{"compound": "wurtz-stannite Ag₂CdGeS₄", "system": "temperature: 300 K", "method": "r2SCAN meta-GGA", "lattice thermal conductivity along the a axis within a single 100 nm grain [W m⁻¹ K⁻¹]": 0.65, "κ_L along b in a single 100 nm grain [W m⁻¹ K⁻¹]": 0.44, "intragranular κ_lat along the c axis (grain size 100 nm) [W m⁻¹ K⁻¹]": 0.56}
{"compound": "Cr₄V₂O₉", "space_group": "P3̄c1, #165", "system": "temperature: 300 K", "method": "r2SCAN+U", "lattice thermal conductivity along the a axis within a single 100 nm grain [W m⁻¹ K⁻¹]": 12, "κ_L along b in a single 100 nm grain [W m⁻¹ K⁻¹]": 12, "intragranular κ_lat along the c axis (grain size 100 nm) [W m⁻¹ K⁻¹]": 11}
{"compound": "La2NTeF", "space_group": "I-4m2", "system": "at 600 K", "method": "r2SCAN meta-GGA", "lattice thermal conductivity along the a axis within a single 100 nm grain [W m⁻¹ K⁻¹]": 2.1, "κ_L along b in a single 100 nm grain [W m⁻¹ K⁻¹]": 2.1, "intragranular κ_lat along the c axis (grain size 100 nm) [W m⁻¹ K⁻¹]": 0.77}
{"compound": "MgZnPdO4", "space_group": "Imma", "system": "at 300 K", "method": "r2SCAN meta-GGA", "lattice thermal conductivity along the a axis within a single 100 nm grain [W m⁻¹ K⁻¹]": 11, "κ_L along b in a single 100 nm grain [W m⁻¹ K⁻¹]": 13, "intragranular κ_lat along the c axis (grain size 100 nm) [W m⁻¹ K⁻¹]": 8.7}
{"compound": "TmOI", "space_group": "P4/nmm, #129", "system": "temperature: 300 K", "method": "r2SCAN+rVV10", "lattice thermal conductivity along the a axis within a single 100 nm grain [W m⁻¹ K⁻¹]": 6.5, "κ_L along b in a single 100 nm grain [W m⁻¹ K⁻¹]": 6.5, "intragranular κ_lat along the c axis (grain size 100 nm) [W m⁻¹ K⁻¹]": 0.38}
{"compound": "ZnGa₂Te₃S", "space_group": "P1, #1", "system": "temperature: 300 K", "method": "r2SCAN+rVV10", "lattice thermal conductivity along the a axis within a single 100 nm grain [W m⁻¹ K⁻¹]": 3.3, "κ_L along b in a single 100 nm grain [W m⁻¹ K⁻¹]": 3.2, "intragranular κ_lat along the c axis (grain size 100 nm) [W m⁻¹ K⁻¹]": 3.7}
{"compound": "RbLaO₂", "space_group": "R3̄m, #166", "system": "temperature: 600 K", "method": "r2SCAN meta-GGA", "lattice thermal conductivity along the a axis within a single 100 nm grain [W m⁻¹ K⁻¹]": 2.3, "κ_L along b in a single 100 nm grain [W m⁻¹ K⁻¹]": 2.3, "intragranular κ_lat along the c axis (grain size 100 nm) [W m⁻¹ K⁻¹]": 1.0}
{"compound": "Sc₂Te", "space_group": "Pnma, #62", "system": "temperature: 300 K", "method": "r2SCAN meta-GGA", "remark": "metallic, and in good metals electrons carry most of the heat; the lattice part leaves out scattering by electrons, so may be too high", "lattice thermal conductivity along the a axis within a single 100 nm grain [W m⁻¹ K⁻¹]": 1.1, "κ_L along b in a single 100 nm grain [W m⁻¹ K⁻¹]": 2.0, "intragranular κ_lat along the c axis (grain size 100 nm) [W m⁻¹ K⁻¹]": 1.5}
{"compound": "NaNbSe₂", "space_group": "P6₃/mmc, #194", "system": "temperature: 600 K", "method": "r2SCAN meta-GGA", "lattice thermal conductivity along the a axis within a single 100 nm grain [W m⁻¹ K⁻¹]": 4.3, "κ_L along b in a single 100 nm grain [W m⁻¹ K⁻¹]": 4.3, "intragranular κ_lat along the c axis (grain size 100 nm) [W m⁻¹ K⁻¹]": 1.7}
{"compound": "Rb3CrCl6", "space_group": "R-3c", "system": "at 300 K", "method": "r2SCAN+U+rVV10", "lattice thermal conductivity along the a axis within a single 100 nm grain [W m⁻¹ K⁻¹]": 0.70, "κ_L along b in a single 100 nm grain [W m⁻¹ K⁻¹]": 0.70, "intragranular κ_lat along the c axis (grain size 100 nm) [W m⁻¹ K⁻¹]": 0.41}
{"compound": "PrTeCl", "space_group": "P4/nmm, #129", "system": "temperature: 600 K", "method": "r2SCAN+rVV10", "lattice thermal conductivity along the a axis within a single 100 nm grain [W m⁻¹ K⁻¹]": 2.1, "κ_L along b in a single 100 nm grain [W m⁻¹ K⁻¹]": 2.1, "intragranular κ_lat along the c axis (grain size 100 nm) [W m⁻¹ K⁻¹]": 1.5}
{"compound": "AsSe₂", "space_group": "C2, #5", "system": "temperature: 300 K", "method": "r2SCAN+rVV10", "lattice thermal conductivity along the a axis within a single 100 nm grain [W m⁻¹ K⁻¹]": 1.2, "κ_L along b in a single 100 nm grain [W m⁻¹ K⁻¹]": 1.1, "intragranular κ_lat along the c axis (grain size 100 nm) [W m⁻¹ K⁻¹]": 0.54}
{"compound": "rhombohedral FeF3", "space_group": "R-3c", "system": "at 300 K", "method": "r2SCAN+U", "lattice thermal conductivity along the a axis within a single 100 nm grain [W m⁻¹ K⁻¹]": 4.8, "κ_L along b in a single 100 nm grain [W m⁻¹ K⁻¹]": 4.8, "intragranular κ_lat along the c axis (grain size 100 nm) [W m⁻¹ K⁻¹]": 6.6}
{"compound": "CoZrSbO₆", "space_group": "P4₂nm, #102", "system": "temperature: 300 K", "method": "r2SCAN+U", "lattice thermal conductivity along the a axis within a single 100 nm grain [W m⁻¹ K⁻¹]": 5.6, "κ_L along b in a single 100 nm grain [W m⁻¹ K⁻¹]": 5.6, "intragranular κ_lat along the c axis (grain size 100 nm) [W m⁻¹ K⁻¹]": 5.1}
{"compound": "BaNd2ZnS5", "space_group": "I4/mcm", "system": "at 300 K", "method": "r2SCAN meta-GGA", "lattice thermal conductivity along the a axis within a single 100 nm grain [W m⁻¹ K⁻¹]": 1.1, "κ_L along b in a single 100 nm grain [W m⁻¹ K⁻¹]": 1.1, "intragranular κ_lat along the c axis (grain size 100 nm) [W m⁻¹ K⁻¹]": 1.1}
{"compound": "Li₅TaO₅", "space_group": "C2/m, #12", "system": "temperature: 300 K", "method": "r2SCAN meta-GGA", "lattice thermal conductivity along the a axis within a single 100 nm grain [W m⁻¹ K⁻¹]": 2.6, "κ_L along b in a single 100 nm grain [W m⁻¹ K⁻¹]": 6.1, "intragranular κ_lat along the c axis (grain size 100 nm) [W m⁻¹ K⁻¹]": 2.9}
{"compound": "MgTe", "space_group": "Pmmn, #59", "system": "temperature: 300 K", "method": "r2SCAN+rVV10", "lattice thermal conductivity along the a axis within a single 100 nm grain [W m⁻¹ K⁻¹]": 3.1, "κ_L along b in a single 100 nm grain [W m⁻¹ K⁻¹]": 1.6, "intragranular κ_lat along the c axis (grain size 100 nm) [W m⁻¹ K⁻¹]": 0.70}
{"compound": "Ba₂Sr₂P₂O", "space_group": "I4/mmm, #139", "system": "temperature: 300 K", "method": "r2SCAN+rVV10", "lattice thermal conductivity along the a axis within a single 100 nm grain [W m⁻¹ K⁻¹]": 1.5, "κ_L along b in a single 100 nm grain [W m⁻¹ K⁻¹]": 1.5, "intragranular κ_lat along the c axis (grain size 100 nm) [W m⁻¹ K⁻¹]": 1.2}
{"compound": "ZnAlSbTe", "space_group": "R3m, #160", "system": "temperature: 600 K", "method": "r2SCAN+rVV10", "lattice thermal conductivity along the a axis within a single 100 nm grain [W m⁻¹ K⁻¹]": 4.2, "κ_L along b in a single 100 nm grain [W m⁻¹ K⁻¹]": 4.2, "intragranular κ_lat along the c axis (grain size 100 nm) [W m⁻¹ K⁻¹]": 3.3}
{"compound": "MgMnInO₄", "space_group": "P4₁22, #91", "system": "temperature: 600 K", "method": "r2SCAN+U", "lattice thermal conductivity along the a axis within a single 100 nm grain [W m⁻¹ K⁻¹]": 3.7, "κ_L along b in a single 100 nm grain [W m⁻¹ K⁻¹]": 3.7, "intragranular κ_lat along the c axis (grain size 100 nm) [W m⁻¹ K⁻¹]": 2.9}
{"compound": "Ca₃FeN₃", "space_group": "P6₃/m, #176", "system": "temperature: 600 K", "method": "r2SCAN meta-GGA", "lattice thermal conductivity along the a axis within a single 100 nm grain [W m⁻¹ K⁻¹]": 2.1, "κ_L along b in a single 100 nm grain [W m⁻¹ K⁻¹]": 2.1, "intragranular κ_lat along the c axis (grain size 100 nm) [W m⁻¹ K⁻¹]": 3.0}
{"compound": "CsV(SO₄)₂", "space_group": "P3̄, #147", "system": "temperature: 300 K", "method": "r2SCAN+U", "intragranular κ_lat along the c axis (grain size 100 nm) [W m⁻¹ K⁻¹]": 0.72}
{"compound": "MgHgSe₂", "space_group": "P4̄m2, #115", "system": "temperature: 300 K", "method": "r2SCAN+rVV10", "lattice thermal conductivity along the a axis within a single 100 nm grain [W m⁻¹ K⁻¹]": 1.2, "κ_L along b in a single 100 nm grain [W m⁻¹ K⁻¹]": 1.2, "intragranular κ_lat along the c axis (grain size 100 nm) [W m⁻¹ K⁻¹]": 0.55}
{"compound": "Mg₂P₂Se₆", "space_group": "C2/m, #12", "system": "temperature: 600 K", "method": "r2SCAN+rVV10", "lattice thermal conductivity along the a axis within a single 100 nm grain [W m⁻¹ K⁻¹]": 2.5, "κ_L along b in a single 100 nm grain [W m⁻¹ K⁻¹]": 2.4, "intragranular κ_lat along the c axis (grain size 100 nm) [W m⁻¹ K⁻¹]": 0.66}